First-principles data

- Ca2YAu3 in Cmmm: r2SCAN meta-GGA ΔH_f -0.86 eV/atom